Simulation summary

Ga2B2N3Sb (R3m); PET-OMAD-S (machine-learned potential); C11 -623.0 GPa; C12 981.9 GPa; C13 74.42 GPa; C33 313.2 GPa; C44 -1.73 GPa